DFT results

formula  space group  theory  remark  result
Cu2Ga2Te3S  C2  r2SCAN+rVV10  -  lattice contribution to the thermal conductivity along a at room temperature (Boltzmann transport, r2SCAN functional) 8.38 W/m-K; κ_lat,b (300 K, BTE, r2SCAN) 8.08 W/m-K; c-axis lattice thermal conductivity at room temperature from the Boltzmann transport equation with r2SCAN 7.91 W/m-K; Λ50 at room temperature (phonon BTE, r2SCAN) 121.5 nm; κL (avg., isotopically pure, 300 K, r2SCAN-BTE) 8.26 W/m-K; fractional four-phonon contribution to the inverse lifetime of heat-carrying phonons at room temperature from Boltzmann transport theory at the r2SCAN level 13.8 %
tetragonal GdSnTe  P4/nmm, no. 129  r2SCAN+rVV10  without scattering by electrons or spins; metallic, and in good metals electrons carry most of the heat; the lattice part leaves out scattering by electrons, so may be too high  lattice contribution to the thermal conductivity along a at room temperature (Boltzmann transport, r2SCAN functional) 6.15 W/m-K; κ_lat,b (300 K, BTE, r2SCAN) 6.15 W/m-K; c-axis lattice thermal conductivity at room temperature from the Boltzmann transport equation with r2SCAN 2.77 W/m-K; κL (avg., isotopically pure, 300 K, r2SCAN-BTE) 5.15 W/m-K; max. principal κL (300 K, BTE, r2SCAN) 6.15 W/m-K
wurtz-stannite Cu2CdSiSe4  -  r2SCAN meta-GGA  -  lattice contribution to the thermal conductivity along a at room temperature (Boltzmann transport, r2SCAN functional) 3.01 W/m-K; κ_lat,b (300 K, BTE, r2SCAN) 2.31 W/m-K; c-axis lattice thermal conductivity at room temperature from the Boltzmann transport equation with r2SCAN 3.12 W/m-K; Λ50 at room temperature (phonon BTE, r2SCAN) 127.9 nm; κL (avg., isotopically pure, 300 K, r2SCAN-BTE) 2.84 W/m-K; fractional four-phonon contribution to the inverse lifetime of heat-carrying phonons at room temperature from Boltzmann transport theory at the r2SCAN level 15.1 %
orthorhombic BaSiO3  P212121, no. 19  r2SCAN meta-GGA  -  lattice contribution to the thermal conductivity along a at room temperature (Boltzmann transport, r2SCAN functional) 2.41 W/m-K; κ_lat,b (300 K, BTE, r2SCAN) 0.73 W/m-K; c-axis lattice thermal conductivity at room temperature from the Boltzmann transport equation with r2SCAN 0.83 W/m-K; Λ50 at room temperature (phonon BTE, r2SCAN) 2.6 nm; κL (avg., isotopically pure, 300 K, r2SCAN-BTE) 1.34 W/m-K; fractional four-phonon contribution to the inverse lifetime of heat-carrying phonons at room temperature from Boltzmann transport theory at the r2SCAN level 23.1 %